KCrP2Se2S5 (space group C2) / r2SCAN+rVV10 / conduction-band effective mass 3.30 m0
NaGaBr3 (space group P2_1/m) / r2SCAN+rVV10 / conduction-band effective mass 1.10 m0
CsNa(NO3)2 (space group C2/c) / r²SCAN / conduction-band effective mass 5.30 m0
Cs2Rb3NaCl6 (space group C2/m) / r2SCAN+rVV10 / conduction-band effective mass 0.44 m0